Simulation summary

1. Y4Cu2ZnAl (R-3m): r2SCAN meta-GGA Drude plasma energy ħΩ_p 3.22 eV, square root of the mean-square Fermi velocity 3.73 ×10⁵ m/s, figure of merit ρ0λ 18.8 ×10⁻¹⁶ Ω m², min. plasma freq. 3.20 eV, largest principal plasma frequency 3.26 eV, ρλ product along the best axis 18.7 ×10⁻¹⁶ Ω m²
2. PtSiTi (Pnma), (001) facet, Ti termination above Si: r2SCAN meta-GGA WF 4.27 eV
3. BiIn₂NiO₆ (R3): r2SCAN+U normalized volume derivative of the magnetic moment, (V/M)(dM/dV) 0.23, bulk modulus B 154 GPa
4. FeHfS₅Zr (P4/nmm): r2SCAN+rVV10 largest atom-resolved magnetic moment 3.27 μB, magnetization 0.02 T, magnitude of the spin polarization at the Fermi level 11 %, energy by which FM order is favored over the best competing order -259 meV per magnetic atom
5. In₁₈As₆Te₅₈Se₁₈ glass (at.%): r2SCAN+rVV10 (remark: a learned potential made the glass) density 5.647 g/cm3, Young's modulus E 22.840 GPa, mean coordination number ⟨r⟩ 2.913, average bond length d_avg 2.779 angstrom, formation energy -0.141 eV atom⁻¹
6. BeN₄Si₂Zn (I-4), Li_Be: r2SCAN with HSE06 band edges (remark: further charges may be stable) (0/−1) CTL above the VBM 0.94 eV, (0/−1) CTL below the CBM 3.84 eV
7. BaBi₂CaMg (Cmc2₁), holes: HSE06 + SOC peak thermoelectric power factor per relaxation time at 300 K 1.8 ×10¹⁰ W/(m K² s), peak thermoelectric power factor per relaxation time at 600 K 6.7 ×10¹⁰ W/(m K² s), peak thermoelectric power factor per relaxation time at 900 K 13 ×10¹⁰ W/(m K² s)
8. RuScZr₂ (P4mm): r2SCAN meta-GGA optical absorption per unit volume of a small spherical particle in water between 400 and 700 nm 14 μm²/μm³, optical absorption per unit volume of a small spherical particle in water between 700 and 1350 nm 4.5 μm²/μm³